Cr₃C (chromium carbide) (Pnma, #62)
functional: r²SCAN
formation energy relative to the convex hull: 113 meV atom⁻¹
cohesive energy: 4.41 eV per atom
DOS at EF: 0.60 per eV per atom
bare electronic specific heat coefficient γ: 5.68 mJ/(mol K²)
mass density: 7.16 g/cc